[PET-OMAD-S (machine-learned potential)] Hf₂S (P6₃/mmc): conventional cell volume = 113.3 Å³, number of formula units Z = 2, volume per atom = 18.88 Å³
[SevenNet-0 (machine-learned potential)] La₂RuAlO₆ (P4/mmm): conventional cell volume (10 atoms) = 118.8 Å³
[PBEsol] Ti₂Mo₅ (R3̄m): conventional cell volume (hexagonal axes, Z = 3) = 320.5 Å³, volume per atom = 15.26 Å³
[PBEsol] Ba4SeS3I4 (C2): conventional cell volume (Z = 2) = 853.7 Å³